First-principles data

Formula; Symmetry; Case; Functional; Remark; Result
triclinic Bi3O5; P-1, triclinic; holes in the valence band; HSE06 with spin–orbit coupling; -; "S (900 K, doping 1e+18 cm⁻³) 752 μV K⁻¹; S (900 K, doping 1e+19 cm⁻³) 553 μV K⁻¹; S (900 K, doping 1e+20 cm⁻³) 355 μV K⁻¹; S (900 K, doping 1e+21 cm⁻³) 154 μV K⁻¹"
BaCa2S3; P-3m1; holes; HSE06 with spin–orbit coupling; -; "S (900 K, doping 1e+18 cm⁻³) 697 μV K⁻¹; S (900 K, doping 1e+19 cm⁻³) 499 μV K⁻¹; S (900 K, doping 1e+20 cm⁻³) 307 μV K⁻¹; S (900 K, doping 1e+21 cm⁻³) 145 μV K⁻¹"
orthorhombic TeSO4; Ima2, orthorhombic; free carriers (electrons); HSE06 with spin–orbit coupling; -; "S (900 K, doping 1e+18 cm⁻³) -733 μV K⁻¹; S (900 K, doping 1e+19 cm⁻³) -534 μV K⁻¹; S (900 K, doping 1e+20 cm⁻³) -337 μV K⁻¹; S (900 K, doping 1e+21 cm⁻³) -146 μV K⁻¹"
scheelite scandium orthovanadate; -; holes in the valence band; r2SCAN with spin–orbit coupling; -; "S (900 K, doping 1e+18 cm⁻³) 848 μV K⁻¹; S (900 K, doping 1e+19 cm⁻³) 650 μV K⁻¹; S (900 K, doping 1e+20 cm⁻³) 452 μV K⁻¹; S (900 K, doping 1e+21 cm⁻³) 255 μV K⁻¹"
triclinic Bi3TaO7; P-1, triclinic; free carriers (electrons); r2SCAN with spin–orbit coupling; -; "S (900 K, doping 1e+18 cm⁻³) -756 μV K⁻¹; S (900 K, doping 1e+19 cm⁻³) -557 μV K⁻¹; S (900 K, doping 1e+20 cm⁻³) -358 μV K⁻¹; S (900 K, doping 1e+21 cm⁻³) -154 μV K⁻¹"
Li2Pd; P6/mmm; holes; r2SCAN with spin–orbit coupling; The undoped crystal's own electrons and holes change the coefficient by 10 μV/K or more up to 10²¹ per cm³ at 300 K, up to 10²¹ at 600 K and up to 10²¹ at 900 K, and the second set's often at heavier doping and lower temperature too. Those values, of which some even have their sign reversed, hang on the overlap, and on giving electrons and holes the same relaxation time. HSE06 gives these bands no gap; "S (900 K, doping 1e+18 cm⁻³) -10 μV K⁻¹; S (900 K, doping 1e+19 cm⁻³) -10 μV K⁻¹; S (900 K, doping 1e+20 cm⁻³) -10 μV K⁻¹; S (900 K, doping 1e+21 cm⁻³) -11 μV K⁻¹"
trigonal Pb2Bi2Se5; P-3m1, trigonal; free carriers (electrons); r2SCAN with spin–orbit coupling; The undoped crystal's own electrons and holes change the coefficient by 10 μV/K or more up to 10¹⁹ per cm³ at 600 K and up to 10¹⁹ at 900 K, and the second set's often at heavier doping and lower temperature too. Those values, of which some even have their sign reversed, hang on the gap, and on giving electrons and holes the same relaxation time. r2SCAN usually makes a gap too narrow. HSE06 gives these bands a gap of 0.30 eV; S (900 K, doping 1e+20 cm⁻³) -126 μV K⁻¹
monoclinic LiBaB3S6; Cc, monoclinic; free carriers (electrons); HSE06 with spin–orbit coupling; -; "S (900 K, doping 1e+18 cm⁻³) -742 μV K⁻¹; S (900 K, doping 1e+19 cm⁻³) -543 μV K⁻¹; S (900 K, doping 1e+20 cm⁻³) -345 μV K⁻¹; S (900 K, doping 1e+21 cm⁻³) -143 μV K⁻¹"